First-principles data

L10 NiPt (space group P4/mmm) by PBEsol → unit-cell volume 25.63 Å³, number of atoms in the cell 2, volume per atom 12.82 Å³
IrPm6O12 (space group R-3, #148) by r2SCAN → unit-cell volume (hexagonal axes, Z = 3) 845.3 Å³
V2Ta2PbO11 (space group R-3m, #166) by r2SCAN → unit-cell volume (hexagonal axes, 48 atoms) 723.8 Å³, volume per atom 15.08 Å³
MnRaO3 (space group P63/mmc, #194) by r2SCAN+U → unit-cell volume 144.8 Å³, number of formula units Z 2
Cu5Pt (space group C2/m, #12) by PBEsol → unit-cell volume 144.2 Å³, number of atoms in the cell 12
NaPaSb2 (space group R-3m) by r2SCAN+rVV10 → unit-cell volume (hexagonal axes, Z = 3) 374.8 Å³
AlVB (space group Cmcm, #63) by optPBE-vdW → unit-cell volume (12 atoms) 133.0 Å³
Sc5YSe3S3 (space group Cm, #8) by HSE06 → unit-cell volume 466.4 Å³, number of atoms in the cell 24, volume per atom 19.44 Å³
InSc3O6 (space group R3) by PET-OMAD-S+D3(BJ) (machine-learned potential) → unit-cell volume (hexagonal axes, 30 atoms) 348.7 Å³
SnNi14Ti (space group P4/mmm, #123) by r2SCAN → unit-cell volume 180.6 Å³, number of formula units Z 1
Ni8Zr (space group I4/mmm, #139) by PBEsol → unit-cell volume 204.5 Å³, number of atoms in the cell 18, volume per atom 11.36 Å³
NiPtGe2 (space group Pmn21, #31) by r2SCAN → unit-cell volume (Z = 2) 119.9 Å³, volume per atom 14.99 Å³
RbLiZrF6 (space group P312) by PET-MAD-S 1.6 (machine-learned potential) → unit-cell volume 153.9 Å³, number of formula units Z 1, volume per atom 17.10 Å³
Zn2SmLi5 (space group P4/mmm, #123) by r2SCAN → unit-cell volume 321.0 Å³, number of formula units Z 2
Co3Er2Si5 (space group C2/c, #15) by r2SCAN → unit-cell volume 574.0 Å³, number of formula units Z 4
AlIn3P2As2 (space group R3m, #160) by PET-OMat-S (machine-learned potential) → unit-cell volume (hexagonal axes, 24 atoms) 634.8 Å³, volume per atom 26.45 Å³
Mg2LaSi2 (space group I4/mmm, #139) by vdW-DF → unit-cell volume (10 atoms) 225.0 Å³
Ag9Al5Cd (space group R3) by PBEsol → unit-cell volume (hexagonal axes, Z = 3) 809.8 Å³
AgLiWO4 (space group I-4) by WC → unit-cell volume (14 atoms) 222.2 Å³
HfZr3S8 (space group R-3m) by PBEsol → unit-cell volume (hexagonal axes) 663.2 Å³, number of formula units Z 3
antiperovskite Rh3ErC by r2SCAN → unit-cell volume 70.35 Å³, number of atoms in the cell 5
In2Zr2Se3S3 (space group Pm) by PBEsol → unit-cell volume (10 atoms) 231.0 Å³
B2 ScZn (space group Pm-3m) by PBEsol → unit-cell volume 36.00 Å³, number of formula units Z 1
Al4P3N (space group P-43m, #215) by PBEsol → unit-cell volume 138.8 Å³, number of formula units Z 1
V3ZrO6 (space group R-3, #148) by HSE06 (remark: doubtful: the run may have ended in a false, metastable or unconverged electronic or spin state) → unit-cell volume (hexagonal axes, Z = 6) 712.9 Å³, volume per atom 11.88 Å³
Al2Lu2SrO7 (space group I4/mmm, #139) by r2SCAN → unit-cell volume 259.9 Å³, number of atoms in the cell 24, volume per atom 10.83 Å³
Cu2AgRb3F9 (space group P-3m1, #164) by r2SCAN → unit-cell volume (Z = 1) 218.6 Å³, volume per atom 14.57 Å³
C16H18 (space group P21/c, #14) by r2SCAN+rVV10 → unit-cell volume 576.0 Å³, number of formula units Z 2, volume per atom 8.470 Å³
Rh2CoSb (space group I4/mmm) by PBEsol → unit-cell volume (8 atoms) 113.5 Å³
Eu3Au2Zn2Sb4 (space group P-3m1) by r2SCAN+rVV10 → unit-cell volume 288.4 Å³, number of formula units Z 1
RuTa (space group P4/mmm, #123) by PBEsol → unit-cell volume 30.96 Å³, number of formula units Z 1, volume per atom 15.48 Å³
Zr5Sn3N (space group P63/mcm) by r2SCAN → unit-cell volume (18 atoms) 357.5 Å³